DFT results

Task: estimate the DFT-r2SCAN result for Cs4Au7Sn2 (space group R-3m, #166) (remark: metallic, and in good metals electrons carry most of the heat).
Answer: Pugh ratio (K/G) 2.85, longitudinal sound velocity 2.56 km/s, transverse sound velocity 1.25 km/s, average elastic wave velocity vm 1.41 km/s, Debye temperature θD 133 K and minimum lattice thermal conductivity κ_min 0.28 W/m-K

Task: estimate the DFT-r2SCAN result for Ca3Ag3Zn2 (space group Cmcm, #63) (remark: metallic, and in good metals electrons carry most of the heat).
Answer: Pugh ratio (K/G) 2.58, longitudinal sound velocity 3.80 km/s, transverse sound velocity 1.92 km/s, average elastic wave velocity vm 2.15 km/s, Debye temperature θD 225 K and minimum lattice thermal conductivity κ_min 0.52 W/m-K

Task: estimate the DFT-r2SCAN result for PdSe (space group P42/mmc, #131).
Answer: Pugh ratio (K/G) 6.53, longitudinal sound velocity 3.93 km/s, transverse sound velocity 1.40 km/s, average elastic wave velocity vm 1.59 km/s, Debye temperature θD 169 K and minimum lattice thermal conductivity κ_min 0.48 W/m-K

Task: estimate the DFT-r2SCAN result for RhCu2Au (space group P4/mmm, #123) (remark: metallic, and in good metals electrons carry most of the heat).
Answer: Pugh ratio (K/G) 4.51, longitudinal sound velocity 4.23 km/s, transverse sound velocity 1.75 km/s, average elastic wave velocity vm 1.98 km/s, Debye temperature θD 247 K and minimum lattice thermal conductivity κ_min 0.76 W/m-K

Task: estimate the DFT-r2SCAN result for ordered Mg0.25Cd0.75O (space group P-43m, #215).
Answer: Pugh ratio (K/G) 4.99, longitudinal sound velocity 4.90 km/s, transverse sound velocity 1.95 km/s, average elastic wave velocity vm 2.21 km/s, Debye temperature θD 266 K and minimum lattice thermal conductivity κ_min 0.80 W/m-K

Task: estimate the DFT-r2SCAN result for La3Ni2Ga3 (space group C2/m) (remark: metallic, and in good metals electrons carry most of the heat).
Answer: Pugh ratio (K/G) 2.25, longitudinal sound velocity 3.86 km/s, transverse sound velocity 2.04 km/s, average elastic wave velocity vm 2.28 km/s, Debye temperature θD 241 K and minimum lattice thermal conductivity κ_min 0.56 W/m-K

Task: estimate the DFT-r2SCAN result for Y5TiN6 (space group C2/m, #12) (remark: metallic, and in good metals electrons carry most of the heat).
Answer: Pugh ratio (K/G) 1.35, longitudinal sound velocity 7.87 km/s, transverse sound velocity 4.80 km/s, average elastic wave velocity vm 5.30 km/s, Debye temperature θD 661 K and minimum lattice thermal conductivity κ_min 1.7 W/m-K

Q: What does DFT-r2SCAN give for BaCa2YAu4 (space group R-3m, #166) (remark: metallic, and in good metals electrons carry most of the heat)?
A: The Pugh ratio (K/G) is 2.13, the longitudinal sound velocity is 2.76 km/s, the transverse sound velocity is 1.48 km/s, the average elastic wave velocity vm is 1.66 km/s, the Debye temperature θD is 166 K and the minimum lattice thermal conductivity κ_min is 0.36 W/m-K.

Q: What does DFT-r2SCAN give for Ni6Co3S8 (space group Imm2) (remark: metallic, and in good metals electrons carry most of the heat)?
A: The Pugh ratio (K/G) is 2.18, the longitudinal sound velocity is 5.30 km/s, the transverse sound velocity is 2.83 km/s, the average elastic wave velocity vm is 3.16 km/s, the Debye temperature θD is 386 K and the minimum lattice thermal conductivity κ_min is 1.0 W/m-K.

Q: What does DFT-r2SCAN give for La2AuGe3 (space group C2/m, #12) (remark: metallic, and in good metals electrons carry most of the heat)?
A: The Pugh ratio (K/G) is 1.64, the longitudinal sound velocity is 4.28 km/s, the transverse sound velocity is 2.48 km/s, the average elastic wave velocity vm is 2.75 km/s, the Debye temperature θD is 285 K and the minimum lattice thermal conductivity κ_min is 0.62 W/m-K.

Q: What does DFT-r2SCAN give for ScTaP (space group Pnma) (remark: metallic, and in good metals electrons carry most of the heat)?
A: The Pugh ratio (K/G) is 1.53, the longitudinal sound velocity is 5.93 km/s, the transverse sound velocity is 3.50 km/s, the average elastic wave velocity vm is 3.88 km/s, the Debye temperature θD is 450 K and the minimum lattice thermal conductivity κ_min is 1.1 W/m-K.

Task: estimate the r²SCAN+rVV10 result for C20H32Cl9In3P4 (space group P1, #1).
Answer: Pugh ratio (K/G) 2.13, longitudinal sound velocity 2.97 km/s, transverse sound velocity 1.60 km/s, average elastic wave velocity vm 1.78 km/s, Debye temperature θD 222 K and minimum lattice thermal conductivity κ_min 0.60 W/m-K

Task: estimate the DFT-r2SCAN result for Sc2MnGaC (space group P4/mmm) (remark: metallic, and in good metals electrons carry most of the heat).
Answer: Pugh ratio (K/G) 1.27, longitudinal sound velocity 6.88 km/s, transverse sound velocity 4.26 km/s, average elastic wave velocity vm 4.70 km/s, Debye temperature θD 557 K and minimum lattice thermal conductivity κ_min 1.4 W/m-K

Q: What does DFT-r2SCAN give for Zr4InSbN2 (space group P-6m2, #187) (remark: metallic, and in good metals electrons carry most of the heat)?
A: The Pugh ratio (K/G) is 2.26, the longitudinal sound velocity is 5.50 km/s, the transverse sound velocity is 2.90 km/s, the average elastic wave velocity vm is 3.24 km/s, the Debye temperature θD is 372 K and the minimum lattice thermal conductivity κ_min is 0.93 W/m-K.

Task: estimate the DFT-r2SCAN result for MgAg5In2 (space group I4/mmm, #139) (remark: metallic, and in good metals electrons carry most of the heat).
Answer: Pugh ratio (K/G) 4.56, longitudinal sound velocity 3.49 km/s, transverse sound velocity 1.44 km/s, average elastic wave velocity vm 1.63 km/s, Debye temperature θD 183 K and minimum lattice thermal conductivity κ_min 0.50 W/m-K

Q: What does DFT-r2SCAN give for Hf2GaBi3 (space group P-4m2) (remark: metallic, and in good metals electrons carry most of the heat)?
A: The Pugh ratio (K/G) is 1.68, the longitudinal sound velocity is 3.58 km/s, the transverse sound velocity is 2.06 km/s, the average elastic wave velocity vm is 2.29 km/s, the Debye temperature θD is 236 K and the minimum lattice thermal conductivity κ_min is 0.51 W/m-K.

Q: What does r²SCAN+rVV10 give for C13H14AgClN2O4S2 (space group P-1, #2)?
A: The Pugh ratio (K/G) is 2.72, the longitudinal sound velocity is 3.13 km/s, the transverse sound velocity is 1.56 km/s, the average elastic wave velocity vm is 1.75 km/s, the Debye temperature θD is 238 K and the minimum lattice thermal conductivity κ_min is 0.73 W/m-K.

Q: What does DFT-r2SCAN give for Nb5Mo4Rh (space group P4/mmm, #123) (remark: metallic, and in good metals electrons carry most of the heat)?
A: The Pugh ratio (K/G) is 3.00, the longitudinal sound velocity is 5.85 km/s, the transverse sound velocity is 2.81 km/s, the average elastic wave velocity vm is 3.16 km/s, the Debye temperature θD is 369 K and the minimum lattice thermal conductivity κ_min is 0.98 W/m-K.

Q: What does DFT-r2SCAN give for Hf4NbIr3 (space group I4/mmm) (remark: metallic, and in good metals electrons carry most of the heat)?
A: The Pugh ratio (K/G) is 2.63, the longitudinal sound velocity is 4.32 km/s, the transverse sound velocity is 2.17 km/s, the average elastic wave velocity vm is 2.43 km/s, the Debye temperature θD is 278 K and the minimum lattice thermal conductivity κ_min is 0.71 W/m-K.

Q: What does DFT-r2SCAN give for VIr2Pt (space group Ama2) (remark: metallic, and in good metals electrons carry most of the heat)?
A: The Pugh ratio (K/G) is 2.01, the longitudinal sound velocity is 5.37 km/s, the transverse sound velocity is 2.94 km/s, the average elastic wave velocity vm is 3.28 km/s, the Debye temperature θD is 404 K and the minimum lattice thermal conductivity κ_min is 1.1 W/m-K.

Q: What does DFT-r2SCAN give for β-ZrNiH (space group Cmcm, #63) (remark: metallic, and in good metals electrons carry most of the heat)?
A: The Pugh ratio (K/G) is 3.78, the longitudinal sound velocity is 5.27 km/s, the transverse sound velocity is 2.33 km/s, the average elastic wave velocity vm is 2.63 km/s, the Debye temperature θD is 347 K and the minimum lattice thermal conductivity κ_min is 1.1 W/m-K.

Task: estimate the DFT-r2SCAN result for YRh2Ga2 (space group P4/nmm, #129) (remark: metallic, and in good metals electrons carry most of the heat).
Answer: Pugh ratio (K/G) 4.60, longitudinal sound velocity 4.66 km/s, transverse sound velocity 1.92 km/s, average elastic wave velocity vm 2.17 km/s, Debye temperature θD 248 K and minimum lattice thermal conductivity κ_min 0.69 W/m-K

Task: estimate the r²SCAN+rVV10 result for Y3Ag3TiSe8 (space group R-3m, #166).
Answer: Pugh ratio (K/G) 3.18, longitudinal sound velocity 3.82 km/s, transverse sound velocity 1.80 km/s, average elastic wave velocity vm 2.02 km/s, Debye temperature θD 207 K and minimum lattice thermal conductivity κ_min 0.49 W/m-K

Q: What does DFT-r2SCAN give for ordered BaMg0.5Zn1.5Sn2 (space group P-4m2, #115) (remark: metallic, and in good metals electrons carry most of the heat)?
A: The Pugh ratio (K/G) is 1.58, the longitudinal sound velocity is 3.82 km/s, the transverse sound velocity is 2.24 km/s, the average elastic wave velocity vm is 2.49 km/s, the Debye temperature θD is 248 K and the minimum lattice thermal conductivity κ_min is 0.52 W/m-K.